When ordered Hf<sub>0.5</sub>Zr<sub>0.5</sub>N (P3m1, no. 156) is calculated with PET-OMat-S (machine-learned potential), the cell volume is 142.8 Å³ and the number of atoms in the cell is 12. When Ta<sub>4</sub>MoC<sub>4</sub> (tantalum molybdenum carbide) (I4/m, no. 87) is calculated with PET-MAD-S 1.6 (machine-learned potential), the unit cell volume (18 atoms) is 213.5 Å³. When wurtzite beryllium oxide is calculated with PBEsol, the conventional cell volume (4 atoms) is 27.52 Å³. We ran r2SCAN+D4 on 15R-zinc sulfide and found that its unit cell volume (hexagonal axes) is 580.9 Å³ and its number of formula units Z is 15. We ran PBEsol on HfRuCoP<sub>2</sub> (hafnium ruthenium cobalt phosphide) (I-4m2, no. 119) and found that its unit-cell volume is 132.6 Å³ and its number of atoms in the cell is 10. When Ti<sub>4</sub>SiBi<sub>2</sub> (I4/mcm, no. 140) is calculated with r²SCAN, the conventional cell volume (Z = 4) is 546.3 Å³. We ran r²SCAN on beta-manganese thiogallate and found that its unit cell volume is 609.6 Å³ and its number of atoms in the cell is 28. We ran r²SCAN on MgTe (P42/mnm) and found that its cell volume (8 atoms) is 281.2 Å³ and its volume per atom is 35.15 Å³. We ran PBEsol on lithium orthosilicate (Li<sub>4</sub>SiO<sub>4</sub>) (Cmcm, no. 63) and found that its cell volume V (Z = 4) is 323.0 Å³. We ran AM05 on Co<sub>2</sub>GeSi (P4/mmm, no. 123) and found that its volume of the unit cell is 44.73 Å³ and its number of formula units Z is 1. We ran LDA on CdHgTe2 (R3m) and found that its volume of the conventional unit cell (hexagonal axes) is 395.0 Å³ and its number of formula units Z is 3. We ran PET-MAD-S 1.6 (machine-learned potential) on Ag<sub>6</sub>Cu intermetallic (R-3, no. 148) and found that its unit cell volume (hexagonal axes) is 348.8 Å³, its number of formula units Z is 3 and its volume per atom is 16.61 Å³.